compound  space group  case  theory  remark  calculated energy gap [eV]  expt.
ZnCuAl  Ama2, orthorhombic  -  GGA-PBEsol  -  0.00  -
Er₃CrS₆  Pnnm, orthorhombic  -  r²SCAN  4f levels left out  0.77  -
LaY3PSbBi2  Pm  -  HSE  -  0.00  -
NaNiInCl₆  P3̄1c, trigonal  -  HSE  -  4.66  -
Ba₂AuAs  Fm3̄m, cubic  -  HSE  -  0.92  -
dibismuth tetroxide  C2/c, monoclinic  biaxially strained by +1% in the (001) plane  r²SCAN+rVV10  -  1.46  unstrained BiO2 (monoclinic, C2/c): optical gap = 2.0 eV (powder, UV-Vis diffuse reflectance)
NiRh2Zn  I-4m2  -  HSE  -  0.00  -
CdNpF₆  Fm3̄m, cubic  -  r²SCAN+U  -  2.84  -
monoclinic indium orthotantalate  -  -  HISS  -  6.21  -
MgZnTe₂  P4̄m2, tetragonal  -  HSE  -  2.55  -
C19H18FNO  P21  -  HSE  -  4.36  -
MoRu2Al  P4/mmm  -  HSE  -  0.00  -
FrAlH4  I41/amd  -  HSE  -  5.52  -
Li₂Mn₅(PO₄)₄  P1̄, triclinic  -  r²SCAN+U  -  3.87  -
CaIrRuGe₂  I4̄m2, tetragonal  -  HISS+SOC  -  0.00  -
BaMg5P4  P-3m1  +2.25% uniaxial strain along [1-100], other dimensions held  LDA  -  0.78  -
KTlSeS  Ima2, orthorhombic  -  LDA  -  1.11  -
distrontium diborate  Immm, orthorhombic  -  r²SCAN  -  3.62  -
YNiB4  I4/mmm  -  r²SCAN  -  0.00  -
C₂₁H₁₄N₂O₃  P2₁, monoclinic  -  HSE  -  3.63  -
Pt4AgCu5  -  (101) film, about 8 Å thick ({501} on the underlying tetragonal axes), with Ni for the outermost Cu  HSE  -  0.00  -
Sc₅Al  P2₁/m, monoclinic  -  r²SCAN  -  0.00  -
Ti₂ZrSe₅Te  P3m1, trigonal  -  LDA  -  0.00  -
Bi₃SbAs₄  Pm3̄m, cubic  -  HSE  -  0.00  -